DFT results

Calculations on the barium calcium selenide Ba₂CaSe₃ in P-3m1 with DFT (PBEsol) yield a lowest Γ-point phonon frequency excluding acoustic modes (imaginary reported as negative) of 63.43 1/cm, an average ε∞ of 5.717, a static refractive index n(0) averaged over directions of 2.391 and a birefringence Δn (ne − no) of 0.018.
Calculations on the cadmium silver vanadium sulfide CdAg₂VS₄ in I-4 with PET-OMat-S (machine-learned potential) yield a lowest Γ-point phonon frequency excluding acoustic modes (imaginary reported as negative) of 45.04 1/cm.
Calculations on SrCuBiF in P4/nmm with HSE06 hybrid DFT yield a lowest Γ-point phonon frequency excluding acoustic modes (imaginary reported as negative) of 48.08 1/cm.
Calculations on CClF₃ in Cmc2₁ with MACE-MPA-0+D3(BJ) (machine-learned potential) (remark: doubtful: it relaxed to a cell whose proportions differ from the given one's by over 8%) yield a lowest Γ-point phonon frequency excluding acoustic modes (imaginary reported as negative) of 35.73 1/cm.
With DFT (PBEsol), we obtain for BaSb₂O₆ in P-31m a lowest Γ-point phonon frequency excluding acoustic modes (imaginary reported as negative) of 90.95 1/cm, an average ε∞ of 3.488, a static refractive index n(0) averaged over directions of 1.867 and a birefringence Δn (ne − no) of -0.145.
Calculations on the calcium aluminum fluoride Ca₂AlF₈ in C2/m with HSE06 hybrid DFT yield a lowest Γ-point phonon frequency excluding acoustic modes (imaginary reported as negative) of 93.46 1/cm.
With GFN1-xTB (tight binding), we obtain for SiC in P3m1 (+3% biaxial strain in the (11-20) plane) a lowest Γ-point phonon frequency excluding acoustic modes (imaginary reported as negative) of 145.0 1/cm.
With PET-OMAD-S+D3(BJ) (machine-learned potential), we obtain for the beryllium zinc sulfide BeZn₄S₅ in I-4m2 (-1.2% biaxial strain in the (001) plane) a lowest Γ-point phonon frequency excluding acoustic modes (imaginary reported as negative) of 69.57 1/cm.
With r²SCAN+D3(BJ), we obtain for OsO4 in I-42m (at 6 GPa) a lowest Γ-point phonon frequency excluding acoustic modes (imaginary reported as negative) of 179.1 1/cm.
Calculations on the scandium zinc gallium oxide ScZn₃GaO₆ in R3m with DFT (PBEsol) yield a lowest Γ-point phonon frequency excluding acoustic modes (imaginary reported as negative) of 59.33 1/cm, an average ε∞ of 4.522 and a static refractive index n(0) averaged over directions of 2.127.
With r2SCAN meta-GGA, we obtain for PtNi4 in I4/m (-4.5% uniaxial strain along [110]) a lowest Γ-point phonon frequency excluding acoustic modes (imaginary reported as negative) of 157.6 1/cm.
With r2SCAN meta-GGA, we obtain for the magnesium gold antimonide Mg₄Au₃Sb in I4/mmm a lowest Γ-point phonon frequency excluding acoustic modes (imaginary reported as negative) of 26.14 1/cm.
With HSE06+D3(BJ), we obtain for vulcanite CuTe (+3% biaxial strain in the (001) plane) a lowest Γ-point phonon frequency excluding acoustic modes (imaginary reported as negative) of 71.65 1/cm.
With vdW-DF3-opt1, we obtain for CO₂ in P4₂/mnm (at 2 GPa) a lowest Γ-point phonon frequency excluding acoustic modes (imaginary reported as negative) of 132.3 1/cm.
Calculations on In2O3 in Pbcn (-1.5% uniaxial strain along [010]) with r2SCAN meta-GGA yield a lowest Γ-point phonon frequency excluding acoustic modes (imaginary reported as negative) of 94.77 1/cm, an average ε∞ of 4.654 and a static refractive index n(0) averaged over directions of 2.157. As measured, unstrained In2O3 (Ia-3) has an electronic permittivity of 4.5 and a refractive index of 2.1.
With HSE03, we obtain for Tl₃AsSe₃ in R3m a lowest Γ-point phonon frequency excluding acoustic modes (imaginary reported as negative) of 18.46 1/cm.
With r²SCAN+rVV10, we obtain for Si2Se3 in R-3m a lowest Γ-point phonon frequency excluding acoustic modes (imaginary reported as negative) of 68.24 1/cm.
Calculations on Ag2CuAsTe4 in I-4 with PET-MAD-S 1.6 (machine-learned potential) yield a lowest Γ-point phonon frequency excluding acoustic modes (imaginary reported as negative) of 27.67 1/cm.
With DFT (PBEsol), we obtain for ordered Hf₁.₅Zr₀.₅NTe in P3m1 a lowest Γ-point phonon frequency excluding acoustic modes (imaginary reported as negative) of 65.31 1/cm.
Calculations on B3Al2N3P2 in R3m with PET-OMat-S (machine-learned potential) yield a lowest Γ-point phonon frequency excluding acoustic modes (imaginary reported as negative) of 63.87 1/cm.
Calculations on the cesium lithium indium fluoride Cs₂LiInF₆ in P-3m1 with DFT (PBEsol) yield a lowest Γ-point phonon frequency excluding acoustic modes (imaginary reported as negative) of 39.65 1/cm.
With SevenNet-l3i5 (machine-learned potential), we obtain for the niobium zinc silicide NbZn₂Si in P4/mmm (remark: doubtful: it relaxed to a cell whose proportions differ from the given one's by over 8%) a lowest Γ-point phonon frequency excluding acoustic modes (imaginary reported as negative) of 137.8 1/cm.
Calculations on MnPtO3 in R-3 with CHGNet 0.3.0 (machine-learned potential) yield a lowest Γ-point phonon frequency excluding acoustic modes (imaginary reported as negative) of 120.0 1/cm.
Calculations on Ca₄GeS₅ in I4 with r2SCAN meta-GGA yield a lowest Γ-point phonon frequency excluding acoustic modes (imaginary reported as negative) of 48.17 1/cm, an average ε∞ of 5.667, a static refractive index n(0) averaged over directions of 2.381 and a birefringence Δn (ne − no) of -0.014.
Calculations on ScPt2Ga in I4/mmm with PET-MAD-S 1.6 (machine-learned potential) yield a lowest Γ-point phonon frequency excluding acoustic modes (imaginary reported as negative) of 86.23 1/cm.
With SevenNet-l3i5+D3(BJ) (machine-learned potential), we obtain for IrSF in P3m1 (at 6 GPa) a lowest Γ-point phonon frequency excluding acoustic modes (imaginary reported as negative) of 179.3 1/cm.
Calculations on FeNi3Al4 in P4/mmm (+1.2% biaxial strain in the (100) plane) with HSE06 hybrid DFT yield a lowest Γ-point phonon frequency excluding acoustic modes (imaginary reported as negative) of 122.7 1/cm.
Calculations on In₃AsSb₂ in P3m1 (on the lattice of In3PSb2) with PET-MAD-S 1.6 (machine-learned potential) yield a lowest Γ-point phonon frequency excluding acoustic modes (imaginary reported as negative) of 32.36 1/cm.
Calculations on B1 ScN (+3% biaxial strain in the (110) plane) with r2SCAN meta-GGA yield a lowest Γ-point phonon frequency excluding acoustic modes (imaginary reported as negative) of 206.7 1/cm.
Calculations on ordered ZnS₀.₆Te₀.₄ in C2 (-3% uniaxial strain along [010]) with PET-OMat-S (machine-learned potential) yield a lowest Γ-point phonon frequency excluding acoustic modes (imaginary reported as negative) of 69.43 1/cm.
Calculations on PbSi₄O₉ in C2 with HSE06 hybrid DFT yield a lowest Γ-point phonon frequency excluding acoustic modes (imaginary reported as negative) of 57.94 1/cm.
Calculations on intermetallic PtRh₅ in P-62m with DFT (PBEsol) yield a lowest Γ-point phonon frequency excluding acoustic modes (imaginary reported as negative) of 131.7 1/cm, a phonon resistivity ρph perpendicular to c at T = 300 K of 13.49 μΩ-cm, a c-axis resistivity due to electron-phonon scattering at 300 K of 8.725 μΩ-cm, an electron-phonon interaction constant lambda of 0.534 and a conduction-electron mean free path at 300 K of 4.176 nm.